Computed values

| Compound | Space group | Functional | Remark | Total magnetic moment per formula unit [μB] |
|---|---|---|---|---|
| IrAsSe | P213, no. 198 | r2SCAN meta-GGA | - | 0.00 |
| GdBO3 | Pbcm, no. 57 | GGA-PBE | - | 0.00 |
| Cu2ZrCl6 | C2/m, no. 12 | r²SCAN+rVV10 | - | 0.00 |
| BaSr11V24O72 | Pm, no. 6 | r2SCAN meta-GGA | - | 0.00 |
| Y2Rh3PtSi4 | Ibam, no. 72 | r2SCAN meta-GGA | - | 0.00 |
| MgPt4Sn7 | P-43m, no. 215 | r2SCAN meta-GGA | - | 0.00 |
| CsUTiTe5 | Pmma | DFT-LDA | other calculations of this phase find no net moment | 1.69 |
| Tl3Lu3WO12 | R3, no. 146 | r2SCAN meta-GGA | - | 0.00 |
| CaLaFeAs4 | Fmm2, no. 42 | r2SCAN meta-GGA | - | 0.00 |
| Ga2CrPuO8 | Cmmm | r²SCAN+U | - | 4.00 |
| Sr4Ir2O9 | P-3m1, no. 164 | v2-sregTM | - | 4.00 |
| SrAg2SiSe4 | I222, no. 23 | r²SCAN+rVV10 | - | 0.00 |
| Ti4NiZn3 | P4/mmm, no. 123 | r2SCAN meta-GGA | - | 0.00 |
| FeRhPt | P4/nmm | GGA-PBEsol | another spin order may be lower | 2.92 |
| PrFe2Si2 | I4/mmm, no. 139 | r2SCAN meta-GGA | doubtful: it relaxed to a cell whose proportions differ from the given one's by over 8% | 7.16 |
| Mn4Co3O8 | C2/m, no. 12 | PBE+U | another spin order may be lower | 5.00 |
| LuCuAsO | P4/nmm, no. 129 | r2SCAN meta-GGA | - | 0.00 |
| Co2InNi | Cmmm, no. 65 | PW91 | another spin order may be lower | 2.77 |
| hexagonal BiPO4 | P3121 | HSE06 hybrid DFT | - | 0.00 |
| MnCoPt2Ni2 | P2/m, no. 10 | BEEF-vdW | another spin order may be lower | 7.26 |
| brizziite (NaSbO3) | - | r2SCAN meta-GGA | - | 0.00 |
| Na2Cu2TeO6 | C2/m, no. 12 | PBE0 | - | 0.00 |
| Mn4P3 | C2/m | GGA-PBEsol | other calculations of this phase find no net moment | 5.39 |
| Li2CuAs | P63/mmc, no. 194 | r²SCAN+rVV10 | - | 0.00 |
| Ba3O2(CN2) | P-3m1 | HSE06+D3 | - | 0.00 |
| K3Fe2O4 | Fdd2, no. 43 | r2SCAN meta-GGA | - | 0.00 |
| Zr3C2Bi | P63/mmc, no. 194 | r2SCAN meta-GGA | - | 0.00 |
| KMoO3F | P-6m2, no. 187 | HSE06 hybrid DFT | - | 0.00 |
| LiPrSi2O6 | C2/c, no. 15 | r2SCAN meta-GGA | 4f moments left out | 0.00 |
| USi2 | I41/amd, no. 141 | BEEF-vdW | in its own antiferromagnetic order | 0.00 |
| WVS2Se2 | P-6m2, no. 187 | LDA (VWN) | - | 0.57 |
| Ge2TeS2 | Cc | r²SCAN+rVV10 | - | 0.00 |